Formula  Theory  Remark  Valence band offset of ZnS with respect to Ga2AsP [eV]  Conduction band offset of ZnS with respect to Ga2AsP [eV]
cubic ZnS(110)/tetragonal Ga2AsP(100) [zincblende (110)] stack, fit 3  r²SCAN+rVV10 with HSE06 band edges  this method missed its lab check  -1.47  0.17